First-principles data

| Crystal | Symmetry | System | Method | Remark | Result |
|---|---|---|---|---|---|
| C1 Hf3 N3 V1 | Pmmm | - | LDA | doubtful: it includes the strain energy of another functional's geometry | formation energy -1.71 eV per atom |
| Ni1 P1 Sb1 | P21/c | antimony-121 Mössbauer spectra | r2SCAN | - | isomer shift against InSb (Sb) -0.94 mm/s; quadrupole coupling (Sb) -3.25 mm/s; field gradient Vzz (Sb) 7.41 ×10²¹ V/m²; field gradient's asymmetry (Sb) 0.65 |
| Ir2 Pt1 Zr1 | P4/mmm | neutral iridium vacancy, 32-atom cell, chemical potentials of the pure elements | HSE06 | doubtful: it includes the strain energy of another functional's geometry | formation energy 2.77 eV |
| PtTeSe on WTeSe | - | - | HSE06 with r2SCAN's spin-orbit shift | - | theoretical lower sheet's gap 1.493 eV; theoretical upper sheet's gap 1.131 eV |
| Hf4 Mn1 Rh3 | P4/mmm | ε_[110] = +2.4%, uniaxial | HSE06 | - | density of states within about 0.2 eV of the Fermi level 0.404 states/eV per atom; energy relative to the unstrained cell 5.637 meV/atom; uniaxial stress, positive in tension 4.517 GPa |
| Fr6IBr5 | C2/m | - | r2SCAN+rVV10 | - | mean Bader charge (Fr) 0.84 e; mean Bader charge (I) -0.81 e; mean Bader charge (Br) -0.84 e |
| Br3 Ca1 Tl1 | P21/m | - | HISS+SOC | - | theoretical band gap 4.58 eV |
| Cu4 In1 Y5 | P4/mmm | - | r2SCAN | - | permittivity at 633 nm (ε1) -1.1; permittivity at 633 nm (ε2) 11 |
| 4H-SiC | P63mc | - | r2SCAN | - | electron Frohlich coupling 0.327; electron polaron binding 40 meV; electron polaron mass 0.38 m_e; hole Frohlich coupling 0.587; hole polaron binding 72 meV; hole polaron mass 1.4 m_e |
| 1L-SnS on a Td-WTe2 electrode | - | - | r2SCAN+rVV10 | - | unrelaxed work of separation 0.331 J/m²; spacing 3.172 Å; work function of the contact 4.535 eV; change of vacuum level on adding the sheet 0.001 eV |
| Cd1 Hg3 S1 Te3 | Amm2 | +2% isotropic strain within the (001) plane | PBEsol | - | energy relative to the unstrained cell 2.731 meV/atom; mean in-plane stress, positive in tension 0.691 GPa |
| SrLaIn | P3m1 | - | r2SCAN | - | colour CIELAB (L*) 77; colour CIELAB (a*) 0.00; colour CIELAB (b*) 5; colour CIELAB (C*) 5 |